Compound & Space group & Case & Theory & Result \\
\hline
half-Heusler ZrPtSn & - & - & r²SCAN, harmonic & ratio of the lowest phonon gap's upper edge to its lower (1 if there is no gap) by r2SCAN 1.07; zero-point energy by r2SCAN 27.9 meV per atom; vibrational entropy at 298 K by r2SCAN 105.6 J/(mol K) \\
SrCaPb & Pnma & element: Sr & r²SCAN, harmonic & ratio of the lowest phonon gap's upper edge to its lower (1 if there is no gap) by r2SCAN 1.26; zero-point energy by r2SCAN 18.9 meV per atom; vibrational entropy at 298 K by r2SCAN 137.7 J/(mol K); mean frequency of Sr's vibrations by r2SCAN 86 cm⁻¹; mean force constant of Sr by r2SCAN 42 N/m; root-mean-square displacement of Sr along one axis at 0 K by r2SCAN 0.0498 Å \\
scheelite ScVO4 & - & - & r²SCAN, harmonic & ratio of the lowest phonon gap's upper edge to its lower (1 if there is no gap) by r2SCAN 1.3; zero-point energy by r2SCAN 74.8 meV per atom; vibrational entropy at 298 K by r2SCAN 100.8 J/(mol K) \\
ScAlSe3 & C2/m & - & r²SCAN+rVV10, harmonic & ratio of the lowest phonon gap's upper edge to its lower (1 if there is no gap) by r2SCAN 1.06; zero-point energy by r2SCAN 34.8 meV per atom; vibrational entropy at 298 K by r2SCAN 164.5 J/(mol K) \\